Simulation summary

1. La5 Te7 (#12): r2SCAN+rVV10 elastic constant C$_{46}$ -3.9 GPa
2. F5 Fe6 O7 (#6): r2SCAN+U elastic constant C$_{11}$ 163 GPa, elastic constant C$_{12}$ 110 GPa, elastic constant C$_{13}$ 116 GPa, elastic constant C$_{22}$ 329 GPa, elastic constant C$_{23}$ 114 GPa, elastic constant C$_{33}$ 180 GPa
3. Sn3 Sr3 Zn1 (#12): r²SCAN elastic constant C$_{44}$ 32.2 GPa, elastic constant C$_{55}$ 26.5 GPa, elastic constant C$_{66}$ 21.9 GPa, elastic constant C$_{15}$ 0.8 GPa, elastic constant C$_{25}$ 1.6 GPa, elastic constant C$_{35}$ -1.2 GPa
4. Au4 Mg1 Ti1 (#123): r²SCAN elastic constant C$_{11}$ 146 GPa, elastic constant C$_{12}$ 128 GPa, elastic constant C$_{13}$ 107 GPa, elastic constant C$_{33}$ 213 GPa, elastic constant C$_{44}$ 57.9 GPa, elastic constant C$_{66}$ 83.6 GPa
5. Ag1 Y5 (#12): r²SCAN elastic constant C$_{46}$ -4.0 GPa
6. Ti2Nb6Sn (C2/m): r²SCAN elastic constant C$_{44}$ 45.5 GPa, elastic constant C$_{55}$ 40.9 GPa, elastic constant C$_{66}$ 50.4 GPa, elastic constant C$_{15}$ 6.3 GPa, elastic constant C$_{25}$ -10.9 GPa, elastic constant C$_{35}$ 4.1 GPa
7. O4 W1 Zn1 (#14): r²SCAN elastic constant C$_{44}$ 150 GPa, elastic constant C$_{55}$ 78.7 GPa, elastic constant C$_{66}$ 125 GPa, elastic constant C$_{15}$ 28.1 GPa, elastic constant C$_{25}$ -19.9 GPa, elastic constant C$_{35}$ -30.5 GPa
8. La8CoPt2 (C2/m): r²SCAN elastic constant C$_{46}$ -2.2 GPa
9. Ag3 F7 Pd1 (#8): r²SCAN elastic constant C$_{46}$ -5.3 GPa
10. Au3 Bi2 Sn2 (#12): r2SCAN+rVV10 elastic constant C$_{46}$ 2.3 GPa
11. Ga2 N1 Sr6 (#14): r²SCAN elastic constant C$_{46}$ -0.2 GPa
12. Mg1 Mn3 O13 P3 (#11): r2SCAN+U elastic constant C$_{11}$ 103 GPa, elastic constant C$_{12}$ 64.5 GPa, elastic constant C$_{13}$ 65.2 GPa, elastic constant C$_{22}$ 299 GPa, elastic constant C$_{23}$ 48.2 GPa, elastic constant C$_{33}$ 210 GPa
13. C2 Na2 Pd1 (#164): r²SCAN elastic constant C$_{11}$ 50.2 GPa, elastic constant C$_{12}$ 22.0 GPa, elastic constant C$_{13}$ 17.2 GPa, elastic constant C$_{33}$ 361 GPa, elastic constant C$_{44}$ 9.2 GPa, elastic constant C$_{14}$ -6.4 GPa
14. Hf2 Ni3 Zn1 (#99): r²SCAN elastic constant C$_{11}$ 206 GPa, elastic constant C$_{12}$ 146 GPa, elastic constant C$_{13}$ 116 GPa, elastic constant C$_{33}$ 260 GPa, elastic constant C$_{44}$ 50.5 GPa, elastic constant C$_{66}$ 116 GPa
15. LaFe4Sn6 (I-42m): r²SCAN elastic constant C$_{11}$ 126 GPa, elastic constant C$_{12}$ 39.7 GPa, elastic constant C$_{13}$ 53.6 GPa, elastic constant C$_{33}$ 138 GPa, elastic constant C$_{44}$ 40.0 GPa, elastic constant C$_{66}$ 4.8 GPa
16. Fe1 Gd1 O3 (#62): r2SCAN+U elastic constant C$_{11}$ 297 GPa, elastic constant C$_{12}$ 141 GPa, elastic constant C$_{13}$ 145 GPa, elastic constant C$_{22}$ 288 GPa, elastic constant C$_{23}$ 131 GPa, elastic constant C$_{33}$ 302 GPa
17. In2 Mg1 Rh2 (#74): r²SCAN elastic constant C$_{44}$ 58.0 GPa, elastic constant C$_{55}$ 33.6 GPa, elastic constant C$_{66}$ 58.7 GPa
18. Ge2 Pt5 (#15): r²SCAN elastic constant C$_{46}$ -5.1 GPa
19. Ag1 Mg14 Sn1 (#123): r²SCAN elastic constant C$_{11}$ 74.3 GPa, elastic constant C$_{12}$ 18.7 GPa, elastic constant C$_{13}$ 37.1 GPa, elastic constant C$_{33}$ 56.0 GPa, elastic constant C$_{44}$ 28.1 GPa, elastic constant C$_{66}$ 13.9 GPa
20. Ga1 Mg1 Zn1 Zr1 (#47): r²SCAN elastic constant C$_{44}$ 71.8 GPa, elastic constant C$_{55}$ 72.6 GPa, elastic constant C$_{66}$ 84.2 GPa
21. Ba5LaO6 (C2/m): r²SCAN elastic constant C$_{11}$ 135 GPa, elastic constant C$_{12}$ 54.7 GPa, elastic constant C$_{13}$ 55.9 GPa, elastic constant C$_{22}$ 131 GPa, elastic constant C$_{23}$ 53.5 GPa, elastic constant C$_{33}$ 133 GPa
22. TbMoB4 (Pbam): r²SCAN elastic constant C$_{44}$ 214 GPa, elastic constant C$_{55}$ 211 GPa, elastic constant C$_{66}$ 215 GPa
23. Cu1 Ni2 Sc4 (#166): r²SCAN elastic constant C$_{11}$ 120 GPa, elastic constant C$_{12}$ 83.5 GPa, elastic constant C$_{13}$ 68.2 GPa, elastic constant C$_{33}$ 122 GPa, elastic constant C$_{44}$ 46.6 GPa, elastic constant C$_{14}$ 7.8 GPa
24. SrZnIn2 (Cmcm): r²SCAN elastic constant C$_{44}$ 34.9 GPa, elastic constant C$_{55}$ 27.9 GPa, elastic constant C$_{66}$ 27.4 GPa
25. Bi1 Ca1 O12 P3 Ti1 (#161): r²SCAN elastic constant C$_{11}$ 180 GPa, elastic constant C$_{12}$ 80.5 GPa, elastic constant C$_{13}$ 61.3 GPa, elastic constant C$_{33}$ 133 GPa, elastic constant C$_{44}$ 27.6 GPa, elastic constant C$_{14}$ 15.5 GPa
26. Ag2 In3 La3 Rh1 (#189): r²SCAN elastic constant C$_{11}$ 90.0 GPa, elastic constant C$_{12}$ 49.7 GPa, elastic constant C$_{13}$ 57.9 GPa, elastic constant C$_{33}$ 94.1 GPa, elastic constant C$_{44}$ 28.5 GPa
27. Ge1 Rh1 Y1 (#62): r²SCAN elastic constant C$_{44}$ 79.0 GPa, elastic constant C$_{55}$ 58.9 GPa, elastic constant C$_{66}$ 67.9 GPa
28. spinel CdIn$_{2}$O$_{4}$: r²SCAN elastic constant C$_{11}$ 188 GPa, elastic constant C$_{12}$ 127 GPa, elastic constant C$_{44}$ 64.1 GPa
29. La2 Pt4 Sn1 Zn3 (#115): r²SCAN (remark: elastically unstable) elastic constant C$_{11}$ 121 GPa, elastic constant C$_{12}$ 91.0 GPa, elastic constant C$_{13}$ 120 GPa, elastic constant C$_{33}$ 152 GPa, elastic constant C$_{44}$ 25.7 GPa, elastic constant C$_{66}$ -7.6 GPa
30. LaMg5Ga2 (Immm): r²SCAN elastic constant C$_{11}$ 82.7 GPa, elastic constant C$_{12}$ 23.7 GPa, elastic constant C$_{13}$ 41.5 GPa, elastic constant C$_{22}$ 108 GPa, elastic constant C$_{23}$ 13.5 GPa, elastic constant C$_{33}$ 103 GPa
31. Cr6 Ge6 Tb1 (#38): r²SCAN elastic constant C$_{44}$ 78.5 GPa, elastic constant C$_{55}$ 84.5 GPa, elastic constant C$_{66}$ 85.6 GPa
32. Ag3 K3 Se8 Ta2 (#15): r2SCAN+rVV10 elastic constant C$_{11}$ 33.9 GPa, elastic constant C$_{12}$ 10.4 GPa, elastic constant C$_{13}$ 10.5 GPa, elastic constant C$_{22}$ 56.2 GPa, elastic constant C$_{23}$ 13.4 GPa, elastic constant C$_{33}$ 29.5 GPa